First-principles data

* Na2TlInCl4 [P2/m]: MACE-MPA-0 (machine-learned potential) frequency of the lowest Γ-point optical mode (negative values denote imaginary frequencies) 18.83 cm⁻¹
* amorphous Ge87Si13 oxide: r2SCAN (remark: a learned potential made the glass) total dielectric constant (electronic + ionic) 5.192